First-principles data

| formula | space group | functional | remark | net spin moment [μB/atom] |
|---|---|---|---|---|
| URuAl5 | P4/mmm, no. 123 | optB86b-vdW | not the ground state | 0.24 |